Calculations on NiScON [P4/mmm] with r2SCAN yield a Ni phonon band center of 186 cm⁻¹, a Sc phonon band center of 288 cm⁻¹, an O phonon band center of 378 cm⁻¹ and a N phonon band center of 501 cm⁻¹.
Calculations on Ti$_{8}$ON$_{4}$ [P$\bar{4}$m2] with r2SCAN yield a Ti phonon band center of 252 cm⁻¹, an O phonon band center of 449 cm⁻¹ and a N phonon band center of 543 cm⁻¹.
With r2SCAN, we obtain for YAg$_{3}$P$_{2}$S$_{8}$ [C2/c] an Ag phonon band center of 70 cm⁻¹, an Y phonon band center of 136 cm⁻¹, a P phonon band center of 403 cm⁻¹ and a S phonon band center of 244 cm⁻¹.
Calculations on BaRhRuO$_{6}$ [P312] with r2SCAN yield a phonon band center of 350 cm⁻¹, a first-moment Debye temperature of 671 K, a largest frequency gap in the phonon band structure of 68 cm⁻¹, a zero-point energy (ZPE) of 65.0 meV/atom and a specific heat at constant volume at 298 K of 0.393 J g⁻¹ K⁻¹.
Calculations on Rb2Zn3S4 [Ibam] with r2SCAN yield a Rb phonon band center of 69 cm⁻¹, a Zn phonon band center of 144 cm⁻¹ and a S phonon band center of 229 cm⁻¹.
Calculations on MgFeP2O7 [P-1] with r2SCAN+U yield a Mg phonon band center of 305 cm⁻¹, a Fe phonon band center of 197 cm⁻¹, a P phonon band center of 647 cm⁻¹ and an O phonon band center of 529 cm⁻¹.
With r2SCAN, we obtain for Ba(AsF6)F [P-1] a Ba phonon band center of 93 cm⁻¹, an As phonon band center of 351 cm⁻¹ and a F phonon band center of 332 cm⁻¹.
With r2SCAN+rVV10, we obtain for Ba$_{2}$SrCaTe$_{4}$ [P2/m] a Ba phonon band center of 84 cm⁻¹, a Sr phonon band center of 108 cm⁻¹, a Ca phonon band center of 140 cm⁻¹ and a Te phonon band center of 87 cm⁻¹.
Calculations on CsBrF [I4/mmm] with r2SCAN+rVV10 yield a Cs phonon band center of 64 cm⁻¹, a Br phonon band center of 111 cm⁻¹ and a F phonon band center of 171 cm⁻¹.
Calculations on SrMg2Pd [Cmcm] with r2SCAN yield a Sr phonon band center of 94 cm⁻¹, a Mg phonon band center of 193 cm⁻¹ and a Pd phonon band center of 88 cm⁻¹.
Calculations on BaV(PO4)2 [C2/m] with r2SCAN+U yield a Ba phonon band center of 88 cm⁻¹, a V phonon band center of 334 cm⁻¹, a P phonon band center of 633 cm⁻¹ and an O phonon band center of 504 cm⁻¹.
Calculations on Na$_{6}$CeO$_{5}$ [I4mm] with r2SCAN yield a Na phonon band center of 205 cm⁻¹, a Ce phonon band center of 159 cm⁻¹ and an O phonon band center of 320 cm⁻¹.
With r2SCAN, we obtain for NaMgCl$_{3}$ [R$\bar{3}$] a Na phonon band center of 155 cm⁻¹, a Mg phonon band center of 235 cm⁻¹ and a Cl phonon band center of 160 cm⁻¹.
With r2SCAN, we obtain for delta-Pd$_{2}$Al$_{3}$ [P$\bar{3}$m1] a Pd phonon band center of 145 cm⁻¹ and an Al phonon band center of 257 cm⁻¹.
Calculations on ZrOTe [P4/nmm] with r2SCAN+rVV10 yield a Zr phonon band center of 186 cm⁻¹, an O phonon band center of 443 cm⁻¹ and a Te phonon band center of 106 cm⁻¹.
With r2SCAN+rVV10, we obtain for Sn$_{3}$GeTe$_{4}$ [R3m] a phonon band center of 86 cm⁻¹, a first-moment Debye temperature of 165 K, a largest frequency gap in the phonon band structure of 0 cm⁻¹, a zero-point energy (ZPE) of 16.0 meV/atom and a specific heat at constant volume at 298 K of 0.209 J g⁻¹ K⁻¹.